Calculated properties

[r²SCAN] Cs2K2RhO4 in C2/m: unit cell volume (18 atoms) = 388.4 Å³
[r²SCAN] PbSb2O6-type CaSb2O6 in P-31m: volume of the unit cell (Z = 1) = 120.6 Å³, volume per atom = 13.40 Å³
[HISS] SrCuAgGeS3Se in P1: unit cell volume = 178.4 Å³, number of atoms in the cell = 8
[r2SCAN+rVV10] CoGe4 in P3121: volume of the conventional unit cell = 239.6 Å³, number of formula units Z = 3
[GGA-PBE] 19H-SiC: conventional cell volume = 398.8 Å³, number of atoms in the cell = 38, volume per atom = 10.50 Å³
[r²SCAN] SnGeSi2O8 in P1: cell volume = 213.2 Å³, number of formula units Z = 1
[GGA-PBEsol] BeZnTeS in Cm: volume of the unit cell (Z = 4) = 329.1 Å³
[GGA-PBEsol] Sr2Ca2SiGe in Imma: conventional cell volume = 734.3 Å³, number of formula units Z = 4